First-principles data

TiWO4 (C2/m) was studied in r²SCAN+rVV10, where its cell volume (Z = 8) equals 507.8 Å³.

Within r2SCAN, IrZrP (Pnma) is found to have a volume of the unit cell of 184.4 Å³ and a number of atoms in the cell of 12.

LiYPt2Ge2 (P-3m1) was studied in r2SCAN, where its conventional cell volume (Z = 1) equals 105.3 Å³ and its volume per atom equals 17.55 Å³.

Within PBEsol, GaAsO4 (I-4) is found to have a volume of the unit cell of 194.3 Å³ and a number of formula units Z of 2.

Within PET-OMAD-S (machine-learned potential), LiYBaTe3 (Cmcm) is found to have a unit-cell volume of 743.9 Å³ and a number of formula units Z of 4.

Sn2SbTe (R3m) was studied in r²SCAN+rVV10, where its conventional cell volume (hexagonal axes, Z = 3) equals 372.1 Å³.

monoclinic InSe (C2/m) was studied in r²SCAN+rVV10, where its cell volume (Z = 4) equals 213.1 Å³ and its volume per atom equals 26.64 Å³.

LiInC2O6 (R-3) was studied in HSE06, where its cell volume (hexagonal axes, Z = 3) equals 302.1 Å³.

Within LDA, Bi2Te3 (R-3m) is found to have a cell volume (hexagonal axes) of 493.5 Å³, a number of formula units Z of 3 and a volume per atom of 32.90 Å³.

Pt4Ge3Si3 (P-6m2) was studied in PBE, where its unit cell volume equals 173.2 Å³, its number of formula units Z equals 1 and its volume per atom equals 17.32 Å³.

beta-Pt2Si was studied in PBE, where its conventional cell volume (9 atoms) equals 133.9 Å³.

Within AM05+SOC, Al2Ir (Fm-3m) is found to have a unit cell volume of 199.4 Å³ and a number of formula units Z of 4.

AuZnBa2 (P3m1) was studied in r2SCAN, where its unit-cell volume equals 164.9 Å³ and its number of formula units Z equals 1.

NaS (Cmce) was studied in r2SCAN, where its cell volume V (16 atoms) equals 360.8 Å³.

TiNb4C3 (P63/mmc) was studied in GAM, where its volume of the conventional unit cell (Z = 2) equals 209.1 Å³.

β-quartz GeO2 (P6222) was studied in PBE, where its unit-cell volume equals 151.7 Å³, its number of atoms in the cell equals 9 and its volume per atom equals 16.86 Å³.

Ni2Ti3HfSi4 (Amm2) was studied in HISS, where its unit cell volume equals 278.4 Å³ and its number of formula units Z equals 2.

Within PBEsol, GaPbNb4C2 (P-6m2) is found to have a conventional cell volume (8 atoms) of 120.7 Å³.

Within r2SCAN, Pt2Ti3C2 (P63mc) is found to have a volume of the unit cell of 176.8 Å³ and a number of formula units Z of 2.

Within PBE, infinite-layer CuCaO2 is found to have a unit cell volume of 48.16 Å³ and a number of formula units Z of 1.

Within CHGNet 0.3.0 (machine-learned potential), B2 AuZn (Pm-3m) is found to have a unit cell volume of 32.59 Å³, a number of atoms in the cell of 2 and a volume per atom of 16.29 Å³.

Within CHGNet 0.3.0 (machine-learned potential), Al3La (R-3m) is found to have a conventional cell volume (hexagonal axes, Z = 9) of 800.8 Å³.

Within PBEsol, BaSrSb (I4/mmm) is found to have a cell volume V of 451.8 Å³ and a number of atoms in the cell of 12.

AlGa4InSb6 (Pm) was studied in LDA, where its cell volume V (Z = 1) equals 346.7 Å³ and its volume per atom equals 28.89 Å³.

Mg5CaP4 (P-3m1) was studied in r2SCAN, where its unit cell volume equals 204.9 Å³ and its number of formula units Z equals 1.

Within vdW-DF3-opt1, Pt2B (P63/mmc) is found to have a cell volume V of 76.44 Å³ and a number of atoms in the cell of 6.

W2N (P63/mmc) was studied in r²SCAN-L, where its unit cell volume (Z = 2) equals 73.72 Å³.

Within PET-MAD-S 1.6 (machine-learned potential), In2CuAgTeS3 (Cm) is found to have a cell volume V of 396.2 Å³ and a number of formula units Z of 2.

Within r2SCAN, SnPt2AgSr (I-4m2) is found to have a unit cell volume (10 atoms) of 221.8 Å³ and a volume per atom of 22.18 Å³.

TiPbO4 (C2/c) was studied in r²SCAN+rVV10, where its cell volume V (24 atoms) equals 273.1 Å³.

BeHgPbSe4 (C2) was studied in MACE-MPA-0 (machine-learned potential), where its unit cell volume (14 atoms) equals 389.3 Å³.

Within r2SCAN, Sn2CoFe (P2/m) is found to have a cell volume (12 atoms) of 212.3 Å³.